[HSE06] barium strontium tin oxide BaSr2SnO (space group P4/mmm, #123) (remark: doubtful: it includes the strain energy of another functional's geometry): energy of mixing from Ba3SnO and Sr3SnO in the Pm-3m structure = 23.62 meV/atom